DFT results

With rVV10, we obtain for LiSe8 (C2/m) a mean nearest-neighbor distance d_NN(Se) of 2.235 Å.